Computed values

At the r²SCAN level, MnIrO$_{4}$ [I4$_{1}$md] shows a shear modulus of elasticity of 112 GPa and a Young's modulus (Y) of 294 GPa.

According to LAK, PdSe [P42/mbc] has a calculated energy band gap of 0.53 eV. As measured, PdSe (P42/m) has a band gap of 0.2 eV (thermal gap).

At the r²SCAN with HSE06 band edges level, a N atom occupying a Se lattice site in RhSbSe [P2$_{1}$3] shows a zero-phonon line (ZPL) for electron capture at q = 0 of 0.64 eV, a relaxation energy for electron capture in charge state 0 of 0.41 eV, an average phonon energy ⟨ħω⟩ for electron trapping at a defect of charge 0 of 23 meV, a lower bound to the Huang-Rhys S factor for electron capture at a centre in charge state 0 of 18.2 and a classical barrier for nonradiative electron capture in the 0 charge state of 0.03 eV.

According to MACE-MPA-0 (machine-learned potential), Cs2Sn2O5 [C2/m] has a formation energy from the elements of -1.66 eV atom⁻¹.

According to r²SCAN, against HSE06's band edges, interstitial Ag in Bi$_{12}$SnO$_{20}$ [I23] has a position of the defect's donor level below E$_{CBM}$ of 0.75 eV, an acceptor ionisation energy (E$_{A}$ − E$_{V}$) of 2.76 eV and a deepest defect level measured from the nearest band edge of 0.75 eV.

According to r²SCAN, Zr$_{2}$Pt$_{4}$Zn$_{3}$ [C2/m] has a Fermi-level DOS projected onto Zr 4d orbitals (per eV per Zr atom) of 0.55, a Fermi-level DOS projected onto Pt 5d orbitals (per eV per Pt atom) of 0.16 and a Fermi-level DOS projected onto Zn 3d orbitals (per eV per Zn atom) of 0.007.

According to r²SCAN, Hf$_{2}$Co$_{3}$Zn$_{2}$ [C2/m] has a mean Hf Bader volume of 13.6 Å3, a mean Co Bader volume of 15.3 Å3 and a mean Zn Bader volume of 14.0 Å3.

At the r²SCAN+rVV10 level, NaZnScCl6 [P-31c] shows an electron effective mass of 5.80 m_e.

At the r²SCAN+rVV10 level, the single-layer GeS/Ta(100) interface (remark: the sheet didn't stay whole) shows an ideal work of separation (unrelaxed) of 4.36 J m-2, a height of the monolayer above the substrate surface of 1.70 Å, a work function Φ of the contact of 3.93 eV and a shift of the vacuum level caused by the 2D overlayer of 0.236 eV.

According to r²SCAN+U, Y2NiPtO6 [P21/c] has a formation energy from the elements of -2.50 eV atom⁻¹.

At the r²SCAN level, MgZn$_{3}$O$_{4}$ [Cm] shows a C$_{44}$ of 42.6 GPa, a C$_{55}$ of 46.6 GPa, a C$_{66}$ of 41.6 GPa, a C$_{15}$ of 2.3 GPa, a C$_{25}$ of -5.6 GPa and a C$_{35}$ of -3.8 GPa.

According to PBEsol+DMFT, a neutral missing Ti atom in TiFe$_{4}$Au [F$\bar{4}$3m] (periodic cell with 24 atoms) has a largest local d moment surviving at long times in the paramagnet of 1.546 Bohr magnetons and a largest instantaneous d-electron local moment of 2.230 Bohr magnetons.

At the PET-OMat-S (machine-learned potential) level, K2BeGeTe4 [I-4] (+3% biaxial strain in the (001) plane) shows a strain-induced change in total energy of 7.125 meV per atom and an avg. in-plane stress (+ = tension) of 1.040 GPa.

At the mBEEF level, Nb$_{7}$Ru [Im$\bar{3}$m] ([001] axis strained uniaxially by +1.5%) shows an average DOS within approximately ±0.2 eV of the Fermi level of 1.065 states/eV per atom.

According to DFT-LDA, C$_{12}$H$_{4}$N$_{4}$S$_{3}$ [Pna2$_{1}$] (pressure: 3 GPa) has a calculated energy band gap of 1.07 eV.

According to r²SCAN+U, TiW$_{12}$Mo$_{11}$O$_{48}$ [Cmmm] has a cell volume per atom of 11.7 Å³ per atom.